* C11H15CrN2O10 (C2/c): r2SCAN+rVV10 number of electrons in occupied 2p states per N atom 3.2, band center ε_2p − E$_{VBM}$ of occupied N states -5.68 eV, number of electrons in occupied 1s states per H atom 0.6, band center ε_1s − E$_{VBM}$ of occupied H states -6.36 eV, number of electrons in occupied 3d states per Cr atom 4.1, band center ε_3d − E$_{VBM}$ of occupied Cr states -2.18 eV
* PtTi$_3$N (#74): DFT-r2SCAN d$_{NN}$(Ti–N) 2.06 angstrom, d$_{NN}$(Ti–Pt) 2.58 angstrom
* VAl8 (I4/mmm): PBEsol+SOC magnetization M 0.1 μB/atom
* MgAs$_2$I$_2$ (#166), (01-15) surface plane: r2SCAN+rVV10 surface energy σ 0.3 J/m2